We ran r2SCAN meta-GGA on CsAs2F7 (No. 13) and found that its total spin moment is 0.00 μB/formula unit. When LTO La2NiO4 is calculated with N12 (remark: other calculations of this phase find no net moment), the magnetic moment is 0.53 μB/formula unit. We ran HSE06 hybrid DFT on CuZnBS3 (No. 20) and found that its net moment is 0.00 μB per formula unit. When SiO2 (No. 224) is calculated with r2SCAN meta-GGA, the net magnetic moment is 0.00 μB per formula unit. We ran r²SCAN+rVV10 on RbNpCl4 (No. 15) and found that its magnetic moment is 4.00 μB/formula unit. We ran r²SCAN+rVV10 on SrRh2 (Fd-3m) and found that its net magnetic moment is 0.52 μB per formula unit. We ran r2SCAN meta-GGA on NaSrCaAu2 (No. 136) and found that its magnetic moment is 0.00 μB/formula unit. When LiCrSe2 (No. 164) is calculated with HSE06 hybrid DFT, the magnetic moment is 3.0 μB/formula unit.